We ran HSE06 on tetragonal Lu<sub>4</sub>N<sub>3</sub> (I4/mmm, #139) and found that its conventional cell volume (14 atoms) is 216.9 Å³ and its volume per atom is 15.49 Å³.
We ran PET-OMAD-S (machine-learned potential) on Hg4Sn2S4TeSe (Amm2) and found that its cell volume is 552.0 Å³ and its number of formula units Z is 2.
When hexagonal Ga<sub>2</sub>SeS (P-6m2, #187) is calculated with optB88-vdW, the unit-cell volume is 189.2 Å³, the number of formula units Z is 2 and the volume per atom is 23.65 Å³.
We ran SevenNet-l3i5 (machine-learned potential) on MgZn2Te3 (Imm2) and found that its unit-cell volume is 374.7 Å³, its number of formula units Z is 2 and its volume per atom is 31.23 Å³.